compound & symmetry & functional & remark & result \\
\hline
SrLaScO4 & I4mm, no. 107 & DFT-r2SCAN & - & unit cell volume (14 atoms) 205.3 Å³ \\
wurtzite gallium(III) antimonide & P6_3mc, no. 186 & DFT-r2SCAN & - & cell volume (4 atoms) 115.3 Å³ \\
MgYIr2Ga2 & P-3m1, no. 164 & SCAN+rVV10 & - & unit cell volume (6 atoms) 102.8 Å³ \\
gallium sesquisulfide (Ga2S3) & Cm, no. 8 & DFT-r2SCAN & - & volume of the unit cell 481.2 Å³; number of atoms in the cell 20 \\
Mn3Fe3Ge2 & R-3m, no. 166 & DFT-PBE & doubtful & unit cell volume (hexagonal axes) 283.6 Å³; number of atoms in the cell 24; volume per atom 11.82 Å³ \\
orthorhombic Ag3Sn & - & DFT-r2SCAN & - & volume of the unit cell (Z = 2) 150.5 Å³ \\
SnHfO4 & Cmmm, no. 65 & DFT-r2SCAN & - & cell volume 147.2 Å³; number of atoms in the cell 12 \\
PbAs2S2Te2 & R-3m, no. 166 & r2SCAN+rVV10 & - & unit-cell volume (hexagonal axes, 21 atoms) 542.0 Å³ \\
FeRh4Ge3 & P4/mmm & DFT-HSE06 & - & unit cell volume (Z = 1) 110.4 Å³ \\
YAu4P2F & Pmmn, no. 59 & r2SCAN+rVV10 & - & unit cell volume (32 atoms) 601.9 Å³ \\
Sc7Pd39Sn8SiB & Imm2, no. 44 & DFT-r2SCAN & - & volume of the unit cell 1905 Å³; number of formula units Z 2; volume per atom 17.01 Å³ \\
Ta2Re2SeTe7 & P3m1 & rVV10 & - & unit cell volume 321.8 Å³; number of formula units Z 1 \\
Sr2PtSe & R-3m, no. 166 & DFT-PBEsol & - & volume of the unit cell (hexagonal axes, 12 atoms) 343.9 Å³ \\
Sc2SnO5 & P6_3/mmc, no. 194 & r2SCAN+rVV10 & - & cell volume V 224.6 Å³; number of atoms in the cell 16 \\
Sr2La2O2Te3 & C2/m & DFT-HSE06 & - & unit cell volume (18 atoms) 535.8 Å³; volume per atom 29.77 Å³ \\
Sc2PtAs & P2_1/m, no. 11 & DFT-r2SCAN & - & cell volume 153.0 Å³; number of atoms in the cell 8 \\
Mn2Co3GaS8 & R-3m, no. 166 & HISS & not the ground state & unit cell volume (hexagonal axes, 42 atoms) 712.4 Å³ \\
CsH2N & Cm, no. 8 & vdW-DF2 & - & unit cell volume 158.9 Å³; number of formula units Z 2; volume per atom 19.86 Å³ \\
Cd2Zn2Se2TeS & P31m, no. 157 & PET-MAD-S 1.6+D3(BJ) (machine-learned potential) & - & unit cell volume 618.3 Å³; number of formula units Z 3 \\
TiTaWC3 & Cmcm, no. 63 & DFT-r2SCAN & - & unit-cell volume (48 atoms) 501.1 Å³ \\
β-KCeF4 & - & r2SCAN+U & - & unit cell volume (Z = 4) 371.5 Å³ \\
BeZnS2 & Cm, no. 8 & DFT-r2SCAN & - & cell volume V (Z = 2) 135.6 Å³ \\
C3Si11 & R3m, no. 160 & PET-OMAD-S (machine-learned potential) & - & conventional cell volume (hexagonal axes, Z = 3) 646.7 Å³; volume per atom 15.40 Å³ \\
ordered In0.5Ga0.5P & P3m1, no. 156 & DFT-PBEsol & - & unit-cell volume (4 atoms) 90.56 Å³ \\
D03 Fe3Co & Fm-3m, no. 225 & PET-OMat-S (machine-learned potential) & - & cell volume V 183.6 Å³; number of formula units Z 4 \\
BaEuH2Cl2 & Imma & DFT-HSE06 & - & volume of the conventional unit cell 514.0 Å³; number of atoms in the cell 24 \\
lithium tetrathioantimonate (Li3SbS4) & I-42m, no. 121 & TPSSh & - & volume of the unit cell (Z = 2) 347.8 Å³ \\
SrCu2O3 & Pmmn, no. 59 & MACE-MPA-0 (machine-learned potential) & - & unit-cell volume 163.8 Å³; number of formula units Z 2 \\
BaZnSiS4 & Ama2, no. 40 & r2SCAN+rVV10 & - & conventional cell volume (28 atoms) 689.6 Å³; volume per atom 24.63 Å³ \\
C2H3P & Cmc2_1, no. 36 & PET-OMat-S+D3(BJ) (machine-learned potential) & doubtful: it relaxed to a cell whose proportions differ from the given one's by over 8% & cell volume (24 atoms) 312.6 Å³ \\
NbV7F16 & Immm & r2SCAN+U & - & unit cell volume (48 atoms) 614.9 Å³ \\
Bh CoPt & - & PET-OMat-S (machine-learned potential) & - & cell volume V 27.14 Å³; number of formula units Z 1; volume per atom 13.57 Å³ \\